DFT results

PBEsol predicts that HfMn2Al4 (I4/mmm) has a net spin moment of 0.59 μB per atom.
r2SCAN+U predicts that Na2CoGeO4 (Pmn21) has a net spin moment of 0.00 μB per atom.